DFT results

An antimony substitutional on tellurium in Li3AlTe3 (C2221) was studied in the study of a defect (r2SCAN+rVV10, against HSE06's band edges), where its defect formation energy at mid-gap under the most favorable growth conditions equals 1.02 eV.
ZnSiN2 (P3m1) (biaxially strained by +2% in the (0001) plane) was studied in HSE06@PBE, where its theoretical E_g^dir equals 2.054 eV.
CsNaZrI6 (P312) was studied in r2SCAN+rVV10, where its density equals 3.83 g/cc, its formation energy with respect to competing phases equals 74 meV/atom and its cohesive energy E_c equals 3.13 eV per atom.
Within r2SCAN, CaBeZnAs2 (P3m1) is found to have a density of 4.53 g/cc, a formation energy with respect to competing phases of 43 meV/atom and a cohesive energy E_c of 3.36 eV per atom.
Sr2HgWO6 (Fm-3m) was studied in HSE06, where its volume per atom equals 14 Å3/atom.
Within PET-OMAD-S (machine-learned potential), NaZnAs (P4/nmm) is found to have a volume per atom of 20 Å3/atom.
Within PBE+D3(BJ), ZrPtS2Se2 (P3m1) is found to have an enthalpy of formation of -0.9 eV per atom.
Y3Mn3ZnGa2 (P-62m) was studied in r2SCAN, where its density equals 5.71 g/cc, its cohesive energy E_c equals 3.69 eV per atom and its D(E_F) equals 0.328 per eV per atom.
Within PBE, UO2(SeO3) (P21/m) is found to have a density of 5.54 g/cc, a formation energy with respect to competing phases of 6 meV/atom and a cohesive energy E_c of 5.57 eV per atom.
A sheet of InTe (2L, θ = 180°, Te atop Te) was studied in r2SCAN+D3(BJ), where its EA equals 3.9 eV.
ordered Ga0.75In0.25N (C2/m) (lattice parameters set to Sc3InN4 values) was studied in PBE, where its mean distance to the closest neighbouring atom equals 2.061 angstrom and its average nearest-neighbor distance at the 6-coordinate Ga site equals 2.278 angstrom.
Within PBEsol, FeSeS (P21212) ((2+2) SL) is found to have a mean separation ⟨d⟩ between sulfur and its 4 closest neighbors of 2.279 angstrom.
Li2Zr5S8 (C2/m) was studied in r2SCAN, where its magnetic moment equals 0.0 μB per atom.
O3-type NaCrS2 (R-3m) was studied in PBEsol, where its lowest optical phonon frequency at Γ (imaginary shown as negative) equals 141.7 cm⁻¹.
TiMoS2Se2 (P3m1) (lattice parameters set to WMoS2Se2 values) was studied in r2SCAN+rVV10, where its theoretical band gap equals 0.0 eV.
antiperovskite Ba3SnO (Pm-3m) was studied in r2SCAN, where its enthalpy of formation equals -1.6 eV per atom.